DFT results

| crystal | space group | theory | band gap of the r2SCAN run from which G0W0 starts [eV] |
|---|---|---|---|
| Bi2(SeO3)2(SeO4) | C2/c, #15 | derived from DFT (r2SCAN) | 4.19 |